Calculated properties

Formula	Space group	Functional	g(EF) [per eV per atom]
orthorhombic Ca4CuAl3	Pmm2, orthorhombic	r2SCAN meta-GGA	0.57
orthorhombic CaCo2B6	Immm, orthorhombic	r2SCAN meta-GGA	0.20
orthorhombic LuSi	Cmcm, orthorhombic	r2SCAN meta-GGA	0.42
tetragonal Hf2Fe	I4/mcm, tetragonal	r2SCAN meta-GGA	0.84
tetragonal TiPt5As	P4/mmm, tetragonal	r2SCAN meta-GGA	0.67
Y2Ir5GaB2	P4/mbm	r2SCAN meta-GGA	0.21
orthorhombic Ta2FeB2	Immm, orthorhombic	r2SCAN meta-GGA	0.33
tetragonal Y3Mg2Zn	P4/mmm, tetragonal	r2SCAN meta-GGA	0.81
hexagonal MgNi3Ga2	P6/mmm, hexagonal	r2SCAN meta-GGA	0.30
tetragonal Zr2PtGe2	P4/mbm, tetragonal	r2SCAN meta-GGA	0.57
cubic PrPt4In	F-43m, cubic	r2SCAN meta-GGA	0.53
rhombohedral Nb2Fe3Zn	R-3m, rhombohedral	r2SCAN meta-GGA	0.77
tetragonal Rh3IrPt2	P4/mmm, tetragonal	r2SCAN meta-GGA	1.15
tetragonal MgPd2Zn	P4/mmm, tetragonal	r2SCAN meta-GGA	0.22
monoclinic Nb4RhPt3	C2/m, monoclinic	r2SCAN meta-GGA	0.58
orthorhombic ErNiSi3	Cmmm, orthorhombic	r2SCAN meta-GGA	0.24